Computed values

## Al6Ta2WO9 (space group P321)
r²SCAN results
conventional cell volume (Z = 9): 1620 Å³

## VMn2GeC (space group Cmcm, orthorhombic)
r²SCAN results
conventional cell volume: 235.4 Å³
number of atoms in the cell: 20

## NiCuAl2 (space group I-4m2, tetragonal)
HSEsol results
conventional cell volume: 98.04 Å³
number of atoms in the cell: 8
volume per atom: 12.26 Å³

## MgGeZn2S4 (space group Pmm2, orthorhombic)
MACE-MPA-0 (machine-learned potential) results
conventional cell volume (Z = 1): 202.4 Å³

## ordered CaZn2S2.5Te0.5 (space group P3, trigonal)
r²SCAN results
conventional cell volume: 292.8 Å³
number of atoms in the cell: 12

## Au3Bi (space group Fm-3m, cubic)
r²SCAN results
conventional cell volume (Z = 4): 330.2 Å³
volume per atom: 20.64 Å³

## ZnTe (space group R3m, rhombohedral)
DFT-LDA results
conventional cell volume (hexagonal axes): 164.0 Å³
number of formula units Z: 3
volume per atom: 27.34 Å³

## GeS (space group R3m, rhombohedral)
PET-OMAD-S (machine-learned potential) results
conventional cell volume (hexagonal axes, Z = 3): 117.0 Å³
volume per atom: 19.49 Å³